ZnFeNpO₆ (P3̄1c) was studied in r2SCAN+U, where its ΔE to next CB (same spin) equals 0.00 eV, its effective hole mass equals 6.1 m_0, its density-of-states mass md* for holes equals 12 m_0, its effective density of states in the valence band at 300 K equals 1.1e+21 cm⁻³ and its separation of the two highest valence bands in the VBM spin channel equals 0.00 eV.